RuAsSe(100) (P2_1/c) (slab thickness = 11.2 Å) was studied in PBEsol, where its surface formation energy equals 1.2 J/m2.
Within r²SCAN, the (001) surface of Ca2Ni6P5 (I4/mmm) (no spin) is found to have a surface formation energy of 1.2 J/m2.
Al2PtLi(111) (Fm-3m) was studied in r²SCAN, where its surface formation energy equals 1.3 J/m2.
Rh4Ce3(41-50) (R-3) was studied in r²SCAN, where its surface formation energy equals 1.1 J/m2.
Ag3Mo3O13As(1-11) (P-1) was studied in r²SCAN, where its surface formation energy equals 0.5 J/m2.
Within r²SCAN, InCd2NaS4(101) (I-42m) (remark: perhaps lowered by a distortion) is found to have a surface formation energy of 0.5 J/m2.
GaCo2Fe8(201) (C2/m) was studied in r²SCAN, where its surface formation energy equals 2.4 J/m2.
Within r2SCAN+U, double perovskite Sc2MnNiO6(111) (outermost layer 3 O, subsurface 2 O) is found to have a surface formation energy of 1.5 J/m2.
AlMn4Ti3(001) (P4/mmm) was studied in r²SCAN, where its surface formation energy equals 1.6 J/m2.
Within r2SCAN+rVV10, BiSc2Te(100) (Pbcm) is found to have a surface formation energy of 0.9 J/m2.
Ni4ScSi(130) (Cmmm) (NM calculation) was studied in PBEsol, where its surface formation energy equals 2.3 J/m2.
Al15GaCu16Se16S16(021) (C2) was studied in r²SCAN, where its surface formation energy equals 0.6 J/m2.